With PBEsol, we obtain for LaRuIrAsSi (P4mm) (2 + 2 superlattice) a reflectance at 589 nm of 45.94 %, a refractive index at 589 nm of 3.538, an extinction coefficient at 589 nm of 2.363, a refractive index at 193 nm of 2.152 and an extinction coefficient at 193 nm of 2.129.
With mBJ, we obtain for GeMg4O5 (I4/mmm, tetragonal) (at 20 GPa) a reflectance at 589 nm of 12.31 %, a refractive index at 193 nm of 1.600 and an extinction coefficient at 193 nm of 0.322.
With PBEsol, we obtain for ordered Ba0.5Ca0.5Ag2 (Pmmm, orthorhombic) ((1+1) SL) a reflectance at 589 nm of 64.39 %, a refractive index at 589 nm of 1.512, an extinction coefficient at 589 nm of 3.267, a refractive index at 193 nm of 0.939 and an extinction coefficient at 193 nm of 1.333.
Calculations on YPd5Se (P4/mmm) (+1.5% uniaxial strain along [001]) with v2-sregTM yield a reflectance at 589 nm of 52.92 %, a refractive index at 589 nm of 3.085, an extinction coefficient at 589 nm of 3.086, a refractive index at 193 nm of 1.415 and an extinction coefficient at 193 nm of 1.750.
With rMS-RPBEl, we obtain for As2SSe2 (C2/m, monoclinic) a reflectance at 589 nm of 45.59 %, a refractive index at 589 nm of 4.489, an extinction coefficient at 589 nm of 1.695, a refractive index at 193 nm of 1.212 and an extinction coefficient at 193 nm of 2.094. Experimentally, As2SSe2 (amorphous) has a refractive index of 2.7 (at 1550 nm).
Calculations on WAg2Br6 (R-3, rhombohedral) (+1.5% biaxial strain parallel to (0001)) with r2SCAN+rVV10 yield a reflectance at 589 nm of 14.97 %, a refractive index at 589 nm of 2.001, an extinction coefficient at 589 nm of 0.639, a refractive index at 193 nm of 2.358 and an extinction coefficient at 193 nm of 0.954.